With HSE06+SOC, we obtain for YAl3C3 [P6_3/mmc] a undoped Seebeck coefficient (600 K) of -100 μV/K and a undoped Seebeck coefficient (900 K) of -114 μV/K.

Calculations on half-Heusler ScAuSn [F-43m] with HSE06+SOC yield a undoped Seebeck coefficient (300 K) of -21 μV/K, a undoped Seebeck coefficient (600 K) of -30 μV/K and a undoped Seebeck coefficient (900 K) of -31 μV/K.

With HSE06+SOC, we obtain for TaO2 [I4_1/a] a undoped Seebeck coefficient (a, 900 K) of -608 μV/K and a undoped Seebeck coefficient (c, 900 K) of -320 μV/K.

With HSE06+SOC, we obtain for Ta2Rh2InSb [I-42d] a undoped Seebeck coefficient (a, 900 K) of -98 μV/K, a undoped Seebeck coefficient (c, 600 K) of -841 μV/K and a undoped Seebeck coefficient (c, 900 K) of -590 μV/K.

Calculations on ErBi2O4Br [P4/mmm] with r2SCAN+SOC yield a undoped Seebeck coefficient (900 K) of -538 μV/K.

With HSE06+SOC, we obtain for CuAuSe4 [P2_1/m] a undoped Seebeck coefficient (third, 600 K) of -11 μV/K.

With r2SCAN+SOC, we obtain for Ga2Te5 [Cmc21] (remark: The undoped crystal's own electrons and holes change the coefficient by 10 μV/K or more up to 10¹⁹ per cm³ at 900 K, and the second set's often at heavier doping and lower temperature too. Those values hang on the gap, and on giving electrons and holes the same relaxation time. r2SCAN usually makes a gap too narrow) a undoped Seebeck coefficient (a, 600 K) of -315 μV/K, a undoped Seebeck coefficient (a, 900 K) of -222 μV/K, a undoped Seebeck coefficient (b, 600 K) of 229 μV/K, a undoped Seebeck coefficient (b, 900 K) of 156 μV/K and a undoped Seebeck coefficient (c, 900 K) of 145 μV/K.

With HSE06+SOC, we obtain for MgHg2Cd2Te5 [I-4m2] a undoped Seebeck coefficient (a, 600 K) of -460 μV/K, a undoped Seebeck coefficient (a, 900 K) of -298 μV/K, a undoped Seebeck coefficient (c, 600 K) of -596 μV/K and a undoped Seebeck coefficient (c, 900 K) of -421 μV/K.

With HSE06+SOC, we obtain for CaAuScSe3 [P21/m] a undoped Seebeck coefficient (best conducting, 300 K) of 54 μV/K, a undoped Seebeck coefficient (best conducting, 600 K) of 68 μV/K, a undoped Seebeck coefficient (best conducting, 900 K) of 76 μV/K, a undoped Seebeck coefficient (second, 300 K) of -192 μV/K, a undoped Seebeck coefficient (second, 600 K) of -141 μV/K and a undoped Seebeck coefficient (second, 900 K) of -126 μV/K.

Calculations on AgZnGaTe3 [Cm] with r2SCAN+SOC (remark: The undoped crystal's own electrons and holes change the coefficient by 10 μV/K or more up to 10¹⁸ per cm³ at 600 K and up to 10¹⁹ at 900 K, and the second set's often at heavier doping and lower temperature too. Those values, of which some even have their sign reversed, hang on the gap, and on giving electrons and holes the same relaxation time. r2SCAN usually makes a gap too narrow. HSE06 gives these bands a gap of 0.83 eV) yield a undoped Seebeck coefficient (300 K) of -363 μV/K, a undoped Seebeck coefficient (600 K) of -192 μV/K and a undoped Seebeck coefficient (900 K) of -138 μV/K.

Calculations on SrAgSeF [P4/nmm] with r2SCAN+SOC yield a undoped Seebeck coefficient (a, 900 K) of -368 μV/K and a undoped Seebeck coefficient (c, 900 K) of -900 μV/K.

Calculations on DyCdGa [P-62m] with hybrid DFT (HSE06) yield a undoped Seebeck coefficient (a, 300 K) of -5 μV/K, a undoped Seebeck coefficient (a, 600 K) of -10 μV/K, a undoped Seebeck coefficient (a, 900 K) of -19 μV/K, a undoped Seebeck coefficient (c, 300 K) of -15 μV/K, a undoped Seebeck coefficient (c, 600 K) of -25 μV/K and a undoped Seebeck coefficient (c, 900 K) of -24 μV/K.

With r2SCAN+SOC, we obtain for Sr2SnBiP [P2_1/m] (remark: The undoped crystal's own electrons and holes change the coefficient by 10 μV/K or more up to 10¹⁹ per cm³ at 600 K and up to 10²⁰ at 900 K, and the second set's often at heavier doping and lower temperature too. Those values, of which some even have their sign reversed, hang on the gap, and on giving electrons and holes the same relaxation time. r2SCAN usually makes a gap too narrow. HSE06 gives these bands a gap of 0.40 eV) a undoped Seebeck coefficient (best conducting, 300 K) of -344 μV/K, a undoped Seebeck coefficient (best conducting, 600 K) of -247 μV/K, a undoped Seebeck coefficient (best conducting, 900 K) of -202 μV/K, a undoped Seebeck coefficient (second, 300 K) of -434 μV/K, a undoped Seebeck coefficient (second, 600 K) of -254 μV/K and a undoped Seebeck coefficient (second, 900 K) of -195 μV/K.

Calculations on BaAl2As2 [P2_1/c] with r2SCAN+SOC (remark: The undoped crystal's own electrons and holes change the coefficient by 10 μV/K or more up to 10¹⁸ per cm³ at 900 K, and the second set's often at heavier doping and lower temperature too. Those values hang on the gap, and on giving electrons and holes the same relaxation time. r2SCAN usually makes a gap too narrow. HSE06 gives these bands a gap of 1.51 eV) yield a undoped Seebeck coefficient (best conducting, 600 K) of -324 μV/K, a undoped Seebeck coefficient (best conducting, 900 K) of -221 μV/K, a undoped Seebeck coefficient (second, 600 K) of -187 μV/K, a undoped Seebeck coefficient (second, 900 K) of -149 μV/K, a undoped Seebeck coefficient (third, 600 K) of -124 μV/K and a undoped Seebeck coefficient (third, 900 K) of -109 μV/K.

With r2SCAN+SOC, we obtain for LaP7 [P2_1/c] (remark: The undoped crystal's own electrons and holes change the coefficient by 10 μV/K or more up to 10¹⁹ per cm³ at 900 K, and the second set's often at heavier doping and lower temperature too. Those values hang on the gap, and on giving electrons and holes the same relaxation time. r2SCAN usually makes a gap too narrow. HSE06 gives these bands a gap of 1.43 eV) a undoped Seebeck coefficient (best conducting, 600 K) of -622 μV/K, a undoped Seebeck coefficient (best conducting, 900 K) of -475 μV/K, a undoped Seebeck coefficient (second, 600 K) of 273 μV/K, a undoped Seebeck coefficient (second, 900 K) of 81 μV/K, a undoped Seebeck coefficient (third, 600 K) of -114 μV/K and a undoped Seebeck coefficient (third, 900 K) of -104 μV/K.

With hybrid DFT (HSE06), we obtain for PrPdP [P6_3/mmc] a undoped Seebeck coefficient (300 K) of -8 μV/K, a undoped Seebeck coefficient (600 K) of -15 μV/K and a undoped Seebeck coefficient (900 K) of -19 μV/K.

With r2SCAN+SOC, we obtain for Ca2PtO4 [Pbam] (remark: The undoped crystal's own electrons and holes change the coefficient by 10 μV/K or more up to 10¹⁸ per cm³ at 900 K, and the second set's often at heavier doping and lower temperature too. Those values hang on the gap, and on giving electrons and holes the same relaxation time. r2SCAN usually makes a gap too narrow. HSE06 gives these bands a gap of 2.85 eV) a undoped Seebeck coefficient (a, 900 K) of -518 μV/K, a undoped Seebeck coefficient (b, 900 K) of 670 μV/K and a undoped Seebeck coefficient (c, 900 K) of -484 μV/K.

Calculations on PtOF2 [Pca2_1] with r2SCAN+SOC (remark: The undoped crystal's own electrons and holes change the coefficient by 10 μV/K or more up to 10¹⁸ per cm³ at 600 K and up to 10²⁰ at 900 K, and the second set's often at heavier doping and lower temperature too. Those values, of which some even have their sign reversed, hang on the gap, and on giving electrons and holes the same relaxation time. r2SCAN usually makes a gap too narrow. HSE06 gives these bands a gap of 2.24 eV; The holes are so heavy that they may hop rather than move in bands, which the calculation assumes) yield a undoped Seebeck coefficient (a, 600 K) of -503 μV/K, a undoped Seebeck coefficient (a, 900 K) of -389 μV/K, a undoped Seebeck coefficient (b, 600 K) of -652 μV/K, a undoped Seebeck coefficient (b, 900 K) of -429 μV/K, a undoped Seebeck coefficient (c, 600 K) of -360 μV/K and a undoped Seebeck coefficient (c, 900 K) of -339 μV/K.

Calculations on Sr4BiNTe [I4mm] with HSE06+SOC yield a undoped Seebeck coefficient (600 K) of -148 μV/K and a undoped Seebeck coefficient (900 K) of -114 μV/K.

With HSE06+SOC, we obtain for K2AgSb [Cmcm] a undoped Seebeck coefficient (a, 900 K) of -638 μV/K, a undoped Seebeck coefficient (b, 900 K) of -372 μV/K and a undoped Seebeck coefficient (c, 900 K) of -834 μV/K.

Calculations on Ge [P43212] with HSE06+SOC yield a undoped Seebeck coefficient (a, 600 K) of -269 μV/K, a undoped Seebeck coefficient (a, 900 K) of -217 μV/K, a undoped Seebeck coefficient (c, 600 K) of -453 μV/K and a undoped Seebeck coefficient (c, 900 K) of -266 μV/K.

With HSE06+SOC, we obtain for HfCoAs [Pnma] a undoped Seebeck coefficient (c, 300 K) of -117 μV/K, a undoped Seebeck coefficient (c, 600 K) of -101 μV/K and a undoped Seebeck coefficient (c, 900 K) of -84 μV/K.

With r2SCAN+SOC, we obtain for CuSi2P3 [Imm2] (remark: The undoped crystal's own electrons and holes change the coefficient by 10 μV/K or more up to 10²⁰ per cm³ at 300 K, up to 10²⁰ at 600 K and up to 10²⁰ at 900 K, and the second set's often at heavier doping and lower temperature too. Those values, of which some even have their sign reversed, hang on the overlap, and on giving electrons and holes the same relaxation time. r2SCAN can close a real gap. HSE06 gives these bands a gap of 0.27 eV) a undoped Seebeck coefficient (c, 300 K) of 84 μV/K, a undoped Seebeck coefficient (c, 600 K) of 60 μV/K and a undoped Seebeck coefficient (c, 900 K) of 0 μV/K.

With HSE06+SOC, we obtain for Rb2Sn2O3 [R-3m] a undoped Seebeck coefficient (900 K) of 236 μV/K.